When Mg2Pt4Zn3 (C2/m) is calculated with r²SCAN, the electronic density of states N(EF) with SO coupling is 0.29 per eV per atom and the cohesive energy including spin-orbit coupling is 3.80 eV atom⁻¹.

We ran r²SCAN on Ti3Pd2Pt (P4/mmm) and found that its electronic density of states N(EF) with SO coupling is 0.73 per eV per atom.

We ran r²SCAN on La4Sn2O (I4/mmm) and found that its electronic density of states N(EF) with SO coupling is 0.46 per eV per atom.

When V2RhIr (Cmmm) is calculated with r²SCAN, the electronic density of states N(EF) with SO coupling is 0.86 per eV per atom and the cohesive energy including spin-orbit coupling is 5.72 eV atom⁻¹.